When PtIrSi2 [Pm] is calculated with r2SCAN, the cell volume is 234.7 Å³ and the number of formula units Z is 4. When V2Pt [Fmmm] is calculated with MEAM (force field), the conventional cell volume is 170.1 Å³ and the number of atoms in the cell is 12. When anatase-type zirconium dioxide is calculated with PET-OMat-S (machine-learned potential), the volume of the unit cell (12 atoms) is 175.1 Å³. We ran MACE-MPA-0 (machine-learned potential) on cobalt monophosphide [Pnma] and found that its unit cell volume (Z = 4) is 90.60 Å³ and its volume per atom is 11.32 Å³. When PbH3Br [Cmc2_1] is calculated with LDA, the cell volume V (Z = 4) is 340.3 Å³. When ZrNbRe2 [P4/mmm] is calculated with PBEsol, the unit cell volume (4 atoms) is 66.58 Å³. When Na2InGaTe4 [I-42m] is calculated with HISS, the volume of the unit cell is 572.8 Å³ and the number of atoms in the cell is 16. When cubic potassium hexabromostannate [Fm-3m] is calculated with SevenNet-0 (machine-learned potential), the unit cell volume (Z = 4) is 1266 Å³. We ran MACE-MPA-0 (machine-learned potential) on SrHfN2O8 [P-3] and found that its unit cell volume (Z = 1) is 144.9 Å³. We ran r2SCAN on Ca2Mg2As2O [I4/mmm] and found that its unit cell volume (14 atoms) is 265.4 Å³ and its volume per atom is 18.96 Å³. We ran PET-OMat-S (machine-learned potential) on CdZn3Te4 [Pm] and found that its volume of the unit cell (8 atoms) is 249.3 Å³. We ran r2SCAN on 3C-SiC [F-43m] and found that its volume of the unit cell (Z = 4) is 82.64 Å³. We ran r2SCAN on filled skutterudite YOs4P12 and found that its volume of the conventional unit cell is 527.3 Å³ and its number of formula units Z is 2. We ran optB88-vdW on Na2Te [Fm-3m] and found that its unit cell volume is 385.3 Å³, its number of atoms in the cell is 12 and its volume per atom is 32.11 Å³. When zinc metatitanate [C2/m] is calculated with HSE06, the unit-cell volume (Z = 16) is 886.4 Å³. We ran vdW-DF-cx on TaSbS5 [Amm2] and found that its conventional cell volume (Z = 2) is 378.5 Å³. We ran rVV10 on C26H12F6P2S4 [P-1] and found that its volume of the conventional unit cell is 1167 Å³ and its number of atoms in the cell is 100. When HfTa2VO6 [P-1] is calculated with PBE, the conventional cell volume (20 atoms) is 271.4 Å³. We ran rVV10 on InCl3 [C2/m] and found that its volume of the unit cell (16 atoms) is 428.5 Å³ and its volume per atom is 26.78 Å³. When YScF6 [Fm-3m] is calculated with HSE06, the conventional cell volume (32 atoms) is 589.7 Å³ and the volume per atom is 18.43 Å³. We ran r2SCAN on Ta16Ni3Si4 [P422] and found that its unit cell volume (23 atoms) is 373.1 Å³. We ran HSE06 on Ba2CdBi2 [Cmc2_1] and found that its cell volume V (20 atoms) is 804.6 Å³ and its volume per atom is 40.23 Å³. We ran r2SCAN on Mg2Zn2In3 [Cmmm] and found that its unit cell volume is 297.4 Å³ and its number of formula units Z is 2. We ran r2SCAN+D3(BJ) on Be4Te3Se [Amm2] and found that its volume of the conventional unit cell is 349.4 Å³, its number of formula units Z is 2 and its volume per atom is 21.84 Å³. We ran r2SCAN on Li3La7Fe2O16 [Cm] and found that its cell volume V (Z = 2) is 725.8 Å³. When Hg5Se2Te3 [Cm] is calculated with Stillinger-Weber (force field), the volume of the unit cell is 627.6 Å³ and the number of atoms in the cell is 20. We ran r2SCAN+rVV10 on Rb4Dy3NpS8 [R-3m] and found that its volume of the conventional unit cell (hexagonal axes) is 1309 Å³, its number of formula units Z is 3 and its volume per atom is 27.28 Å³. We ran r2SCAN on InGa2Al2As5 [R3m] and found that its volume of the unit cell (hexagonal axes) is 717.2 Å³, its number of formula units Z is 3 and its volume per atom is 23.91 Å³. We ran rev-vdW-DF2 on Janus SnSSe [P3m1] and found that its unit cell volume is 73.90 Å³ and its number of atoms in the cell is 3. We ran r2SCAN on LiMgNiIn [F-43m] and found that its unit cell volume (16 atoms) is 248.8 Å³. We ran GFN1-xTB (tight binding) on Nb8Au [I4/mmm] and found that its unit cell volume is 325.8 Å³ and its number of formula units Z is 2. We ran r2SCAN+rVV10 on CrReO4 [C2/m] and found that its volume of the unit cell (24 atoms) is 243.6 Å³.